When the (100) surface of CoPdP in P4/nmm (ending in half a plane of CoPdP over CoPdP) is calculated with DFT-r2SCAN, the outer atoms move out from slab middle (Co) is -0.13 Å, the outer atoms move out from slab middle (Pd) is -0.41 Å and the outer atoms move out from slab middle (P) is -0.06 Å.
We ran DFT-r2SCAN on a MgN2V(110) slab in P2/c, #13 (terminated by N over Mg) and found that its outer atoms move out from slab middle (N) is -0.09 Å.